Computed values

## La4Pt7 intermetallic (C222)
DFT-r2SCAN results
shortest Pt–Pt bond length: 2.74 angstrom
shortest La–Pt distance: 2.90 angstrom

## Br3 Ir1 Te6 (R-3c), substitutional S on the Br site (S_Br)
DFT-HSE06 results
remark: further charges may be stable
charge-state transition level (+/0) referenced to the VBM: 0.05 eV
charge-state transition level (+/0) under the CBM: 1.61 eV
charge-state transition level (0/-) referenced to the VBM: 0.52 eV
charge-state transition level (0/-) under the CBM: 1.15 eV

## Nb3Rh3Ir2 (Pmmm)
DFT-r2SCAN results
unscreened plasma energy of the conduction electrons: 4.93 eV
smallest eigenvalue of the unscreened plasma frequency tensor: 4.04 eV
lowest plasmon frequency: 12.62 eV
total solar absorptance of an opaque surface: 36 %
luminous transmittance T_lum for a 10 nm thin film: 11 %
hyperbolic bandwidth: 0.00 eV

## Rb3RhH6 (Fm-3m)
DSH results
theoretical bandgap: 6.33 eV

## copper aluminum zirconium sulfide CuAlZrS4 (Imma), electrons as charge carriers
r2SCAN + spin-orbit coupling results
remark: The undoped crystal's own electrons and holes change the coefficient by 10 μV/K or more up to 10¹⁸ per cm³ at 300 K, up to 10¹⁹ at 600 K and up to 10¹⁹ at 900 K, and the second set's often at heavier doping and lower temperature too. Those values hang on the gap, and on giving electrons and holes the same relaxation time. r2SCAN usually makes a gap too narrow. HSE06 gives these bands a gap of 0.86 eV
(PF/τ)_max (300 K): 3.2 ×10¹⁰ W/(m K² s)
(PF/τ)_max (600 K): 10 ×10¹⁰ W/(m K² s)
(PF/τ)_max (900 K): 20 ×10¹⁰ W/(m K² s)

## Sc2PuBr6 (C2/m)
r2SCAN+rVV10 shifted to the HSE06 gap results
theoretical energy difference ΔE (absorption onset minus band gap): 0.07 eV
direct-transition absorption onset at α = 10 × 10⁴ cm⁻¹: 1.30 eV
absorption coefficient at 589 nm from direct transitions: 31 per μm
ideal solar cell efficiency η (thickness L = 0.5 μm, direct absorption): 17.3 %

## C2 Nb1 P2 V3 (P3m1)
DFT-r2SCAN results
interband contribution to ε2 at 0.5 eV: 50
interband contribution to ε2 at 0.75 eV: 38
interband contribution to ε2 at 1 eV: 43
interband contribution to ε2 at 1.25 eV: 34
interband contribution to ε2 at 1.5 eV: 28
interband contribution to ε2 at 2 eV: 19

## CsRbPbBr4 (I4mm)
r2SCAN+rVV10 results
mh* (ab plane): 0.22 m0

## magnesium rhodium boride MgRh3B (Pm-3m)
DFT-r2SCAN results
interband contribution to ε2 at 3 eV: 15
interband contribution to ε2 at 5 eV: 4.9

## cadmium arsenide CdAs (Pbca)
r2SCAN+rVV10 results
heat of formation: -0.15 eV per atom

## Al8 B1 C5 (R-3m)
DFT-r2SCAN results
mean atoms-in-molecules (AIM) basin volume for Al: 4.6 Å^3
mean atoms-in-molecules (AIM) basin volume for B: 23.4 Å^3
mean atoms-in-molecules (AIM) basin volume for C: 21.0 Å^3

## Li3VO4·6H2O (R3)
DFT-r2SCAN results
maximum squared thickness-shear coupling factor: 0.4 %
maximum effective transverse piezoelectric coefficient e31,f: 0.10 C/m²
(e31,f²/ε)_max: 0.21 GPa

## F1 O3 Te1 Y1 (P21/m)
DFT-r2SCAN results
shortest Te–O distance: 1.84 angstrom
shortest Y–F distance: 2.20 angstrom

## orthorhombic BaB2Se6(001)/hexagonal CaIn2P2(10-10)
r2SCAN+rVV10 results
W_sep: 0.326 J/m²
shortest interfacial contact distance: 2.61 angstrom
dipole-induced potential shift at the interface: 1.45 eV

## yttrium nickel boride YNiB2 (Amm2), pressure: 6 GPa
DFT-r2SCAN results
min. optical phonon freq. at Γ (imag. as negative): 154.4 cm⁻¹

## copper platinum sulfide CuPt2S4 (P2/m), (10-1) slab, top layer S, then Pt2S2, from the bulk band edges
DFT-r2SCAN results
surface IP: 5.98 eV

## Ge1 S4 Sr3 (Pmmm)
r2SCAN+rVV10 results
energy above hull (E_hull): 120 meV per atom
E_coh: 4.62 eV per atom
mass density: 3.77 g cm⁻³

## C16H12CoN8 (P-1)
r2SCAN+rVV10 results
bulk modulus B: 20 GPa

## YNi2Ga2 intermetallic (I4/mmm)
DFT-r2SCAN results
net spin moment: 0.00 μB per atom

## Pt3S2Se2Te2 (Cm)
r2SCAN+D3(BJ) results
mean density of states in a window of roughly ±0.4 eV centred on EF: 0.247 states/eV per atom

## Ag3 Ga3 Se8 Si1 (P-4), free holes
r2SCAN + spin-orbit coupling results
Seebeck coefficient α for a doping density of 1e+18/cm³ at 300 K: 634 uV/K
Seebeck coefficient α for a doping density of 1e+19/cm³ at 300 K: 436 uV/K
Seebeck coefficient α for a doping density of 1e+20/cm³ at 300 K: 243 uV/K
Seebeck coefficient α for a doping density of 1e+21/cm³ at 300 K: 76 uV/K

## Pd3PtAg intermetallic (C2/m)
DFT-r2SCAN results
spontaneous magnetization: 0.18 T
DOS spin polarization at EF: -55 %

## ScInS3 (P21/m)
r2SCAN+rVV10 and r2SCAN results
average LO phonon energy: 33 meV

## Zn15GeS16 (I-43m)
DFT-r2SCAN results
net spin moment: 0.00 μB per atom